Simulation summary

Q: What does r²SCAN give for Ni2P (nickel phosphide) (P-62m, hexagonal)?
A: The unit-cell volume (Z = 3) is 98.01 Å³.

Task: estimate the AM05 result for HfWO5 (hafnium tungsten oxide) (C2/m, monoclinic).
Answer: unit-cell volume (Z = 4) 394.5 Å³

Q: What does GGA-PBEsol give for In2Ti6CN (Fm-3m, cubic)?
A: The unit cell volume (40 atoms) is 581.9 Å³.

Q: What does GGA-PBEsol give for intermetallic Ru4Co3 (I4/mmm, tetragonal)?
A: The unit-cell volume (Z = 2) is 168.7 Å³.

Task: estimate the r²SCAN+rVV10 result for SrCaIBr3 (P21).
Answer: cell volume (12 atoms) 395.2 Å³ and volume per atom 32.93 Å³

Task: estimate the MACE-MPA-0 (machine-learned potential) result for Nb3WC2N2 (Pm, monoclinic).
Answer: unit cell volume 87.84 Å³ and number of atoms in the cell 8

Q: What does r²SCAN give for GeSeS (P21/c, monoclinic)?
A: The unit-cell volume (48 atoms) is 1391 Å³.

Task: estimate the r²SCAN result for KTaN2 (I-42d).
Answer: unit cell volume 293.9 Å³, number of formula units Z 4 and volume per atom 18.37 Å³

Q: What does BLYP give for Sc4InN5 (scandium indium nitride) (R-3m, rhombohedral)?
A: The cell volume (hexagonal axes) is 367.5 Å³ and the number of formula units Z is 3.

Task: estimate the HSEsol result for NaAlSe2S (Cm).
Answer: unit cell volume (Z = 2) 232.7 Å³ and volume per atom 23.27 Å³

Q: What does r²SCAN+rVV10 give for CdSbS2Br (C2/m, monoclinic)?
A: The unit cell volume is 490.4 Å³ and the number of atoms in the cell is 20.

Q: What does MACE-MPA-0+D3(BJ) (machine-learned potential) give for ZrGeSi4N8 (Pm)?
A: The unit cell volume (Z = 1) is 164.8 Å³.